We ran r2SCAN+D3(BJ) on Ti5C4O [No. 166] and found that its conventional cell volume (hexagonal axes, Z = 3) is 299.1 Å³ and its volume per atom is 9.972 Å³.
When GaMg2Ca [No. 129] is calculated with r²SCAN, the unit cell volume is 197.9 Å³ and the number of formula units Z is 2.
When SbGaSO6 [P312] is calculated with MACE-MPA-0 (machine-learned potential), the volume of the conventional unit cell is 99.50 Å³ and the number of formula units Z is 1.
When Cd2SrP2 [No. 164] is calculated with LDA, the unit-cell volume is 111.1 Å³ and the number of formula units Z is 1.
When C28H26Pb2 [No. 2] is calculated with HSE06+D3, the unit-cell volume is 604.6 Å³, the number of formula units Z is 1 and the volume per atom is 10.80 Å³.
When BiCu2Ca2As [No. 187] is calculated with r2SCAN+D3(BJ), the volume of the conventional unit cell (6 atoms) is 130.8 Å³.
We ran r²SCAN on K2PdCl4 [P4/mmm] and found that its unit cell volume (7 atoms) is 204.3 Å³.
When In2MgSc3 [No. 123] is calculated with GGA-PBEsol, the volume of the conventional unit cell (Z = 1) is 130.6 Å³.